Calculated properties

WFeRhPt [I-4m2] by DFT (r2SCAN) -> energy above hull 34 meV/atom, cohesive energy 6.17 eV/atom, states at Fermi level 0.41 per eV per atom, unenhanced Sommerfeld coefficient 3.88 mJ/(mol K²), density 15.83 g/cm³, formation energy with spin-orbit coupling -0.229 eV/atom
Ta5NbW4 [P4/mmm] by DFT (r2SCAN) -> energy above hull 12 meV/atom, cohesive energy 7.88 eV/atom, states at Fermi level 0.88 per eV per atom, unenhanced Sommerfeld coefficient 20.6 mJ/(mol K²), density 16.89 g/cm³, formation energy with spin-orbit coupling -0.073 eV/atom